Task: estimate the r2SCAN+U result for orthorhombic Fe₄Bi₂O₉ in Pbam, no. 55.
Answer: first moment of the normalized bismuth partial phonon density of states 106 cm^-1, first moment of the normalized iron partial phonon density of states 263 cm^-1 and first moment of the normalized oxygen partial phonon density of states 412 cm^-1